Calculated properties

SrCo2As2 [I4/mmm] by CHGNet 0.3.0 (machine-learned potential) → unit cell volume 185.3 Å³, number of formula units Z 2, volume per atom 18.53 Å³
La2YFe3Si6 [C2/m] by HSE06 → unit cell volume 412.9 Å³, number of formula units Z 2
YInSc3N5 [Cm] by PBEsol → unit-cell volume 242.3 Å³, number of atoms in the cell 20
ZnTeO4 [P2/c] by PET-OMat-S+D3(BJ) (machine-learned potential) → unit cell volume 136.7 Å³, number of formula units Z 2
Rb2NbSeBr3Cl2 [Fmm2] by PET-MAD-S 1.6 (machine-learned potential) → unit-cell volume (36 atoms) 1128 Å³
CuInI4 [C2/m] by r²SCAN+D3(BJ) → cell volume (Z = 2) 402.1 Å³, volume per atom 33.51 Å³
Sn2AuFr [Cmcm] by r2SCAN → unit cell volume 548.0 Å³, number of formula units Z 4
Ti2N2ClBr [Pmm2] by LDA → unit-cell volume 98.90 Å³, number of formula units Z 1, volume per atom 16.48 Å³